Simulation summary

r2SCAN meta-GGA run on Cs2TaOBr5 (I4mm) finished: unit cell volume (18 atoms) = 628.4 Å³, volume per atom = 34.91 Å³
r2SCAN meta-GGA run on Ge7C3 (Imm2, orthorhombic) finished: unit cell volume (Z = 2) = 316.3 Å³
r2SCAN meta-GGA run on inverse Heusler Fe2NiSi finished: unit cell volume (16 atoms) = 177.9 Å³
r²SCAN+D3(BJ) run on TiPt3S3Te5 (Cm, monoclinic) finished: unit cell volume = 564.7 Å³, number of atoms in the cell = 24
DFT (PBEsol) run on YTi2S4I (P4/mmm, tetragonal) finished: unit cell volume = 196.4 Å³, number of atoms in the cell = 8
DFT (PBE) run on Hf2FeRh5B2 (P4/mbm, tetragonal) finished: unit cell volume (20 atoms) = 268.8 Å³
MACE-MPA-0 (machine-learned potential) run on RbKNaP (F-43m, cubic) finished: unit cell volume = 450.9 Å³, number of formula units Z = 4
r2SCAN meta-GGA run on Sc2O3 (R-3c, rhombohedral) finished: unit cell volume (hexagonal axes, Z = 6) = 350.3 Å³, volume per atom = 11.68 Å³
DFT (PBE) run on SnSi5C4Ge2 (P3m1) finished: unit cell volume (12 atoms) = 179.3 Å³
r2SCAN meta-GGA run on DyAl2Si2 (P-3m1, trigonal) finished: unit cell volume = 99.35 Å³, number of formula units Z = 1
DFT (PBEsol) run on CoNi4Al5 (Cmmm, orthorhombic) finished: unit cell volume (20 atoms) = 232.8 Å³
SevenNet-l3i5+D3(BJ) (machine-learned potential) run on MgSnN2 (Cm, monoclinic) finished: unit cell volume (16 atoms) = 223.8 Å³